Calculations on HfMoV2 (Immm, orthorhombic) with r2SCAN meta-GGA yield an energy above the hull (EAH) of 148 meV/atom, a cohesive energy E_c of 5.29 eV atom⁻¹, an electronic DOS g(E_F) of 1.02 per eV per atom, a γ_band of 9.64 mJ/(mol K²), a ρ of 9.51 g/cm^3 and a heat of formation with spin-orbit effects included of 0.035 eV atom⁻¹.
With r2SCAN meta-GGA, we obtain for Cu2GeMnS2Te2 (C2, monoclinic) a constant-volume heat capacity at 50 K of 69.6 J/(mol K), a constant-volume heat capacity at 100 K of 128.8 J/(mol K), a constant-volume heat capacity at 200 K of 174.4 J/(mol K), a constant-volume heat capacity at 298 K of 187.2 J/(mol K), a constant-volume heat capacity at 600 K of 196.0 J/(mol K) and a constant-volume heat capacity at 1000 K of 198.4 J/(mol K).
With r²SCAN+rVV10, we obtain for AgS2Se6Ta4 (C2/m, monoclinic) an energy above the hull (EAH) of 21 meV/atom, a cohesive energy E_c of 5.44 eV atom⁻¹, an electronic DOS g(E_F) of 0.34 per eV per atom, a γ_band of 10.5 mJ/(mol K²), a ρ of 8.32 g/cm^3 and a heat of formation with spin-orbit effects included of -0.907 eV atom⁻¹.
With PBEsol+DMFT, we obtain for BBaGe2Ru2 (P4/mmm, tetragonal) an electronic heat capacity coefficient of 4.776 mJ/(mol K²).
Calculations on Mg2Pd9W (P4/mmm, tetragonal) with r2SCAN meta-GGA yield an energy above the hull (EAH) of 14 meV/atom, a cohesive energy E_c of 4.37 eV atom⁻¹, an electronic DOS g(E_F) of 0.50 per eV per atom, a γ_band of 14.3 mJ/(mol K²), a ρ of 10.91 g/cm^3 and a heat of formation with spin-orbit effects included of -0.340 eV atom⁻¹.
With r2SCAN meta-GGA, we obtain for Cr6Ga6Hf (Imm2, orthorhombic) an energy above the hull (EAH) of 97 meV/atom, a cohesive energy E_c of 3.51 eV atom⁻¹, an electronic DOS g(E_F) of 0.44 per eV per atom, a γ_band of 13.4 mJ/(mol K²), a ρ of 7.49 g/cm^3 and a heat of formation with spin-orbit effects included of -0.100 eV atom⁻¹.
With r²SCAN, quasi-harmonic to first order, at constant pressure, with the electrons' part, if any, we obtain for Al2FePa (Cmcm, orthorhombic) a r2SCAN isobaric heat capacity at 300 K of 94.0 J/(mol K).
With r²SCAN+rVV10, we obtain for S8TaTi3 (R-3m, rhombohedral) an energy above the hull (EAH) of 7 meV/atom, a cohesive energy E_c of 5.41 eV atom⁻¹, an electronic DOS g(E_F) of 0.37 per eV per atom, a γ_band of 10.6 mJ/(mol K²), a ρ of 4.05 g/cm^3 and a heat of formation with spin-orbit effects included of -1.437 eV atom⁻¹.
Calculations on CoSe2 (P-3m1) with PBEsol+DMFT yield an electronic heat capacity coefficient of 4.761 mJ/(mol K²). In the lab, CoSe2 (phase not stated) shows a Sommerfeld coefficient of 11.01 mJ/(mol K²) (polycrystal).
With r2SCAN meta-GGA, we obtain for AgPd4Zn3 (Pmmm, orthorhombic) an energy above the hull (EAH) of 29 meV/atom, a cohesive energy E_c of 3.43 eV atom⁻¹, an electronic DOS g(E_F) of 0.23 per eV per atom, a γ_band of 4.32 mJ/(mol K²) and a ρ of 10.44 g/cm^3.
Calculations on IrO6TaZn (P42nm, tetragonal) with r2SCAN meta-GGA yield a constant-volume heat capacity at 50 K of 27.0 J/(mol K), a constant-volume heat capacity at 100 K of 70.2 J/(mol K), a constant-volume heat capacity at 200 K of 135.0 J/(mol K), a constant-volume heat capacity at 298 K of 170.1 J/(mol K), a constant-volume heat capacity at 600 K of 207.0 J/(mol K) and a constant-volume heat capacity at 1000 K of 217.8 J/(mol K).
Calculations on CNb2P MAX phase with r2SCAN meta-GGA yield an energy above the hull (EAH) of 11 meV/atom, a cohesive energy E_c of 6.85 eV atom⁻¹, an electronic DOS g(E_F) of 0.33 per eV per atom, a γ_band of 3.08 mJ/(mol K²) and a ρ of 6.96 g/cm^3. Experiment gives it a density of 7.09 g/cm³ (theoretical density from lattice parameters).
Calculations on C2GeNb4S (P-6m2, hexagonal) with r2SCAN meta-GGA yield an energy above the hull (EAH) of 22 meV/atom, a cohesive energy E_c of 6.74 eV atom⁻¹, an electronic DOS g(E_F) of 0.44 per eV per atom, a γ_band of 8.24 mJ/(mol K²) and a ρ of 7.38 g/cm^3.
With r2SCAN meta-GGA, we obtain for CuIn3P2S2 (P-4m2, tetragonal) a vibrational contribution to the entropy at 50 K of 37.6 J/(mol K), a vibrational contribution to the entropy at 100 K of 96.8 J/(mol K), a vibrational contribution to the entropy at 200 K of 193.6 J/(mol K), a vibrational contribution to the entropy at 298 K of 263.2 J/(mol K), a vibrational contribution to the entropy at 600 K of 396.0 J/(mol K) and a vibrational contribution to the entropy at 1000 K of 496.0 J/(mol K).
With r2SCAN meta-GGA, we obtain for GaOsO4 (I41md) an energy above the hull (EAH) of 4 meV/atom, a cohesive energy E_c of 5.22 eV atom⁻¹, an electronic DOS g(E_F) of 0.03 per eV per atom, a γ_band of 0.42 mJ/(mol K²), a ρ of 8.61 g/cm^3 and a heat of formation with spin-orbit effects included of -1.502 eV atom⁻¹.
Calculations on As2Be2Mg (P-3m1, trigonal) with DFT (PBEsol) yield a softest optical mode frequency at q = 0 (negative if unstable) of 96.80 cm^-1, a mean linear expansion coefficient α at 300 K of 12.28 ppm/K, an in-plane (⊥ c) coefficient of linear thermal expansion at 300 K of 10.72 ppm/K, a c-axis coefficient of thermal expansion (CTE) at 300 K of 15.39 ppm/K, a mean Gruneisen parameter ⟨γ⟩ (300 K) of 1.321 and a constant-pressure heat capacity at 300 K of 107.80 J/(mol K).